First-principles data

## Ba$_{2}$CuO$_{6}$Te (I4/mmm, #139)
SevenNet-l3i5 (machine-learned potential) results
lowest q = 0 optical phonon frequency ν$_{opt}$ (minus sign if imaginary): -53.86 cm⁻¹